Calculated properties

According to r²SCAN, Al₃NiZr₂ in No. 166 has a volume of the conventional unit cell (hexagonal axes, 18 atoms) of 298.3 Å³.
At the r2SCAN+rVV10 level, chalcopyrite MgSiP₂ in No. 122 shows a volume of the conventional unit cell (Z = 4) of 330.7 Å³ and a volume per atom of 20.67 Å³.
According to r2SCAN+D4, Sb4Cl13F7 in P1 has a volume of the conventional unit cell of 619.2 Å³ and a number of atoms in the cell of 24.
At the EAM (force field) level, Cu₃Ni in No. 12 shows a volume of the conventional unit cell of 92.77 Å³, a number of atoms in the cell of 8 and a volume per atom of 11.60 Å³.
According to LDA, GaBP2 in R3m has a volume of the conventional unit cell (hexagonal axes, Z = 3) of 184.3 Å³ and a volume per atom of 15.36 Å³.
According to r2SCAN+rVV10, Cu₂Y₃ in No. 65 has a volume of the conventional unit cell (Z = 2) of 238.7 Å³ and a volume per atom of 23.87 Å³.
According to GGA-PBEsol, MgSe in No. 8 has a volume of the conventional unit cell of 313.9 Å³, a number of formula units Z of 6 and a volume per atom of 26.16 Å³.
At the r2SCAN+rVV10 level, PtSbTe in No. 61 shows a volume of the conventional unit cell (Z = 8) of 581.0 Å³.
At the r2SCAN+rVV10 level, KRu2Sb2 in I4/mmm shows a volume of the conventional unit cell of 233.5 Å³, a number of formula units Z of 2 and a volume per atom of 23.35 Å³.
According to r²SCAN, Cs3Pt3In5 in P-6m2 has a volume of the conventional unit cell of 493.0 Å³ and a number of formula units Z of 1.
At the r2SCAN+rVV10 level, ScO₂ in No. 136 shows a volume of the conventional unit cell of 75.11 Å³ and a number of formula units Z of 2.
According to HSE, AgBaNaGeSe₄ in No. 82 has a volume of the conventional unit cell of 447.4 Å³ and a number of atoms in the cell of 16.
At the r2SCAN+rVV10 level, InF in No. 70 shows a volume of the conventional unit cell of 678.1 Å³ and a number of formula units Z of 16.
According to SG4, TcRb₃O₄ in No. 121 has a volume of the conventional unit cell (16 atoms) of 338.3 Å³.
At the r2SCAN+D4 level, Cd3SSeTe in Cc shows a volume of the conventional unit cell (Z = 4) of 700.6 Å³ and a volume per atom of 29.19 Å³.
At the r²SCAN level, CuRhIrTi in No. 216 shows a volume of the conventional unit cell of 219.0 Å³ and a number of atoms in the cell of 16.